Q: What does r2SCAN+U, with HSE06's ε∞ give for monoclinic CuHgMn2O6 in C2/m, #12?
A: The max. Gamma-point phonon frequency (incl. LO/TO splitting) is 687 1/cm and the birefringence Δn at zero frequency is 0.87.